First-principles data

a-Ge-S-Te-Se (30 at.% S, 24 at.% Te and 5 at.% Se, balance Ge) by r²SCAN+rVV10 (remark: a learned potential made the glass) -> ρ 4.316 g/cc, modulus of elasticity 24.815 GPa, mean coordination number ⟨r⟩ 2.797, average bond length 2.444 Å, formation energy relative to the pure elements -0.111 eV/atom
Mg2Se5Sn4Te (P3m1) by r²SCAN -> formation energy per atom -0.7 eV/atom
MgSe4Y2 spinel, vacancy on the Se sublattice by r²SCAN+rVV10 with HSE06 band edges (remark: further charges may be stable) -> transition level ε(+2/+1) measured from the VBM 1.78 eV, transition level ε(+2/+1) measured down from the CBM 0.39 eV, transition level ε(+1/0) measured from the VBM 2.07 eV, transition level ε(+1/0) measured down from the CBM 0.10 eV
C3Cr4Ti2Zn3 (C2/c) by r²SCAN -> mean Bader atomic volume of titanium 10.3 Å3, mean Bader atomic volume of chromium 10.1 Å3, mean Bader atomic volume of zinc 17.0 Å3, mean Bader atomic volume of carbon 10.5 Å3